First-principles data

crystal	symmetry	method	volume of the conventional unit cell (Z = 4) [Å³]
Ni3As2	C2/m, No. 12	r²SCAN	260.2